First-principles data

At the r²SCAN level, TiSb (P213) shows a λ at the reflectance dip of 520 nm and a dip reflectance of 43 %.